GdMg3Tl4 (P4/mmm) by r²SCAN => E_f -0.15 eV per atom